AuPd2Mo (P4/mmm, #123) | PBEsol + spin-orbit coupling | electrical resistivity at 300 K: 10 μΩ-cm